Computed values

crystal & space group & system & theory & remark & mean electron effective mass [electron masses] \\
\hline
tetragonal CaTiO3 & I4/mcm & -2.25% uniaxial strain along [001], other dimensions held & DFT (PBEsol) & doubtful & 0.71 \\
Pb$_3$CdS$_3$Se & Pmmm, #47 & - & mBEEF & doubtful: the gap is so narrow that the bands may be inverted & 0.28 \\